DFT results

## orthorhombic mercury beryllium selenide (HgBeSe2) [Pna21, No. 33]
r2SCAN results
G: 28.9 GPa
Young's modulus: 75.2 GPa
transverse contraction ratio: 0.30
density ρ: 6.81 g/cc
incompressibility K: 62.9 GPa
universal anisotropy: 0.23

## monoclinic C1 Li2 Mn1 O7 Si1 [P21/m, No. 11]
r2SCAN+U results
magnetic moment per atom: 0.0 μB/atom

## tetragonal silver zinc gallium oxide (AgZn2GaO4) [I-42m, No. 121], electrons as charge carriers
HSE06 + SOC results
thermopower at 300 K for a doping level of 1e+18 cm⁻³: -316 μV/K
thermopower at 300 K for a doping level of 1e+19 cm⁻³: -138 μV/K
thermopower at 300 K for a doping level of 1e+20 cm⁻³: -37 μV/K

## tetragonal lutetium molybdate [P-421m, No. 113]
r2SCAN results
formation energy: -2.7 eV atom⁻¹

## cubic LiHfPtGa intermetallic [F-43m, No. 216]
PBEsol results
elastic stiffness coefficient c44: 109.5 GPa
Poisson's ratio νH in the Hill approximation: 0.290
speed of sound (longitudinal, polycrystalline): 4.474 km s⁻¹
shear sound speed (polycrystalline): 2.431 km s⁻¹
Debye temperature ΘD from the average sound velocity: 325.6 K

## monoclinic Bi2 Sb1 Sc1 Te6 [Pm, No. 6], two-dimensional crystal, 1 monolayer
r2SCAN+D3(BJ) results
remark: doubtful
effective mass of electrons: 0.28 m_e

## monoclinic strontium chromium oxide (Sr2CrO5) [C2/m, No. 12]
r2SCAN + SOC results
remark: The undoped crystal's own electrons and holes change the coefficient by 10 μV/K or more up to 10¹⁹ per cm³ at 900 K, and the second set's often at heavier doping and lower temperature too. Those values hang on the gap, and on giving electrons and holes the same relaxation time. r2SCAN usually makes a gap too narrow. HSE06 gives these bands a gap of 2.13 eV
undoped Seebeck coefficient α at 600 K (scattering rate ∝ DOS): 978 μV/K
undoped Seebeck coefficient α at 900 K (scattering rate ∝ DOS): 693 μV/K

## C11H9BrCl2O2 [P-1]
r2SCAN + SOC results
valence-band spin-splitting energy: 0.00 meV
valence-band linear Rashba/Dresselhaus spin-splitting coefficient: 0.00 eV Å
magnitude of the conduction-band spin splitting: 0.00 meV
linear spin-splitting coefficient of the conduction band: 0.00 eV Å

## rhombohedral ordered Cd0.6Hg0.4S0.8Te0.2 [R3m, No. 160]
PET-OMat-S+D3(BJ) (machine-learned potential) results
VRH shear modulus G: 13.22 GPa
Hill Young's modulus EH: 36.58 GPa
elastic stiffness coefficient c11: 72.74 GPa
elastic stiffness coefficient c12: 40.95 GPa
elastic stiffness coefficient c13: 40.17 GPa
elastic stiffness coefficient c33: 83.48 GPa

## CoB4O7 [Cmcm]
GW (G0W0 from r2SCAN) results
calculated VBM–CBM gap: 5.4 eV

## beta-silicon nitride [P63/m, No. 176], Ge–Hf complex (Ge_Si–Hf_Si)
HSE06 results
total magnetic moment in charge state 0: 0 μ_B
total magnetic moment in charge state -2: 0 μ_B

## tetragonal CaAu4Al3 intermetallic [P4/mmm, No. 123]
r2SCAN results
D(EF) with spin-orbit interaction: 0.35 per eV per atom

## monoclinic Ir1 La4 S2 Se1 [P2/m, No. 10]
r2SCAN+rVV10 results
remark: metallic, and in good metals electrons carry most of the heat
ratio of bulk to shear moduli (K/G): 2.10
longitudinal sound velocity: 4.17 km s⁻¹
transverse acoustic velocity: 2.25 km s⁻¹
average acoustic velocity: 2.51 km s⁻¹
TD: 250 K
minimum lattice thermal conductivity: 0.54 W m-1 K-1

## tetragonal ordered BaRh2Sb1.5As0.5 [P-4m2, No. 115]
r2SCAN results
nearest-neighbour bond length d(Rh–As): 2.59 Å
nearest-neighbour bond length d(Rh–Sb): 2.59 Å
nearest-neighbour bond length d(Ba–Sb): 3.44 Å

## monoclinic Pd1 Se3 Si1 [C2/m, No. 12], (001) facet, top layer Se, then Si, from the bulk band edges
HSE06 results
surface electron affinity χ: 4.4 eV

## monoclinic lead magnesium selenide (PbMg2Se3) [P21/m, No. 11]
PBEsol results
remark: doubtful
effective mass of electrons: 0.22 m_e